DFT results

PdAgZn4 (F-43m, #216) | r2SCAN | Vzz at the Pd nucleus: 0.00 ×10²¹ V/m² | Vzz at the Ag nucleus: 0.00 ×10²¹ V/m² | Vzz at the Zn nucleus: -3.68 ×10²¹ V/m² | electric field gradient asymmetry η at the zinc nucleus: 0.00 | abs(CQ) for Zn: 10.8 MHz | highest zero-field quadrupole resonance frequency of the Zn nuclei: 3.25 MHz
In3AsP2 (Cc, #9), hydrogen in an interstitial position, at the chemical potential limit most favorable to the defect | r2SCAN+rVV10 with HSE06 band edges | defect formation energy at the valence band maximum (q = +1): 0.93 eV | defect formation energy at the valence band maximum (q = 0): 2.00 eV | defect formation energy at the valence band maximum (q = -1): 3.09 eV
BiTe (P-3m1), at 300 K | r2SCAN+rVV10 (remark: metallic, and in good metals electrons carry most of the heat; the lattice part leaves out scattering by electrons, so may be too high) | phononic part of the thermal conductivity: 1.4 W m⁻¹ K⁻¹ | κ_lat without phonon-isotope scattering: 1.4 W m⁻¹ K⁻¹ | κph with boundary scattering for 100 nm grains: 1.1 W m⁻¹ K⁻¹ | lattice heat diffusivity: 1.2 mm²/s | CV per unit volume: 1.17 MJ/(m³ K) | anharmonic linewidth/frequency (heat-capacity-weighted, %): 1.9
Y4GaC2Bi (P-6m2) | r2SCAN | Vzz at the Ga nucleus: -21.7 ×10²¹ V/m² | electric field gradient asymmetry η at the gallium nucleus: 0.00 | abs(CQ) for Ga: 89.6 MHz | highest zero-field quadrupole resonance frequency of the Ga nuclei: 44.8 MHz | Vzz at the C nucleus: 0.48 ×10²¹ V/m² | electric field gradient asymmetry η at the carbon nucleus: 0.00